[MACE-MPA-0 (machine-learned potential)] tin carbide (SnC) in P4_2/mnm, +1% uniaxial strain along [001], other dimensions held: energy relative to the unstrained cell = 1.112 meV/atom, uniaxial stress, positive in tension = 2.020 GPa
[SevenNet-0 (machine-learned potential)] Pb3Mg3SSe5 in P3m1, +1.5% shear strain between [0001] and [1-100]: energy relative to the unstrained cell = 0.543 meV/atom, shear stress = 0.471 GPa
[MACE-MPA-0 (machine-learned potential)] B5Al3PSb7 in Pmm2, -2.4% uniaxial strain along [100]: energy relative to the unstrained cell = 3.542 meV/atom, uniaxial stress, positive in tension = -2.223 GPa
[AM05] SrZnCdF6 in P312, +2% biaxial strain in the (0001) plane, other dimensions held: energy relative to the unstrained cell = 6.297 meV/atom, mean in-plane stress, positive in tension = 3.067 GPa
[optB86b-vdW] tungsten trioxide (WO3) in P4/nmm, +2.25% shear strain between [001] and [100]: energy relative to the unstrained cell = 1.323 meV/atom, shear stress = 1.325 GPa
[PET-OMat-S (machine-learned potential)] Al2B4N3P3 in C222, +3% uniaxial strain along [100], other dimensions held: energy relative to the unstrained cell = 10.83 meV/atom, uniaxial stress, positive in tension = 11.03 GPa
[r2SCAN] zincite (zinc oxide), -1% uniaxial strain along [11-20]: energy relative to the unstrained cell = 0.443 meV/atom, uniaxial stress, positive in tension = -1.202 GPa
[LDA] PbCdSnS3 in P3m1, -0.75% biaxial strain in the (0001) plane: energy relative to the unstrained cell = 0.826 meV/atom, mean in-plane stress, positive in tension = -0.750 GPa
[PBEsol] RhSn2 in Cmce, +2% uniaxial strain along [100], other dimensions held: energy relative to the unstrained cell = 4.530 meV/atom, uniaxial stress, positive in tension = 3.558 GPa
[PET-OMat-S (machine-learned potential)] barium hexafluorotitanate (BaTiF6) in R-3m, +1.2% uniaxial strain along [11-20]: energy relative to the unstrained cell = 0.377 meV/atom, uniaxial stress, positive in tension = 0.666 GPa
[r2SCAN] InAl3N3P in Pm, -2.25% biaxial strain in the (001) plane: energy relative to the unstrained cell = 13.60 meV/atom, mean in-plane stress, positive in tension = -7.066 GPa
[r2SCAN] MgCd3Hg2Te6 in P3m1, +3.6% uniaxial strain along [1-100], other dimensions held: energy relative to the unstrained cell = 8.069 meV/atom, uniaxial stress, positive in tension = 2.004 GPa
[PET-OMat-S (machine-learned potential)] Ag3TaSSe3 in R3m, -0.75% biaxial strain in the (0001) plane: energy relative to the unstrained cell = 0.331 meV/atom, mean in-plane stress, positive in tension = -0.237 GPa
[PET-OMat-S (machine-learned potential)] LiVCoAl in F-43m, +2.4% biaxial strain in the (001) plane, other dimensions held: energy relative to the unstrained cell = 12.64 meV/atom, mean in-plane stress, positive in tension = 6.668 GPa
[SevenNet-l3i5 (machine-learned potential)] Sc2AlN3 in Immm, +1.2% uniaxial strain along [010]: energy relative to the unstrained cell = 1.179 meV/atom, uniaxial stress, positive in tension = 2.924 GPa
[rigid-ion Morse (force field)] rutile GeO2 in P42/mnm, -1% uniaxial strain along [110]: energy relative to the unstrained cell = 1.332 meV/atom, uniaxial stress, positive in tension = -4.596 GPa
[CHGNet 0.3.0 (machine-learned potential)] Pb2SeTe in R-3m, +3% biaxial strain in the (0001) plane: energy relative to the unstrained cell = 3.213 meV/atom, mean in-plane stress, positive in tension = 0.556 GPa
[PBEsol+D3(BJ)] Na3AuO in Pm-3m, +3% biaxial strain in the (001) plane: energy relative to the unstrained cell = 8.585 meV/atom, mean in-plane stress, positive in tension = 2.448 GPa
[PET-OMAD-S (machine-learned potential)] In6NP2As3 in P3m1, -1% biaxial strain in the (0001) plane: energy relative to the unstrained cell = 1.921 meV/atom, mean in-plane stress, positive in tension = -1.256 GPa
[MACE-MPA-0 (machine-learned potential)] HfZrNi8As4 in Cmmm, +1% biaxial strain in the (100) plane: energy relative to the unstrained cell = 2.134 meV/atom, mean in-plane stress, positive in tension = 2.490 GPa
[PET-OMAD-S (machine-learned potential)] In5P2Bi2Sb in C2, -0.75% biaxial strain in the (001) plane: energy relative to the unstrained cell = 0.848 meV/atom, mean in-plane stress, positive in tension = -0.542 GPa
[PBEsol+D3(BJ)] In in I4/mmm, +2% uniaxial strain along [001], other dimensions held (remark: doubtful: the k-mesh, or the interpolation on it, may be too coarse): energy relative to the unstrained cell = 1.927 meV/atom, uniaxial stress, positive in tension = 1.092 GPa
[MEAM (force field)] MnFe4Co4Ni in P4mm, -3% uniaxial strain along [110]: energy relative to the unstrained cell = 2.317 meV/atom, uniaxial stress, positive in tension = -1.922 GPa
[r2SCAN+D3(BJ)] 2H-tungsten diselenide, +4.5% shear strain between [11-20] and [0001]: energy relative to the unstrained cell = 2.107 meV/atom, shear stress = 0.688 GPa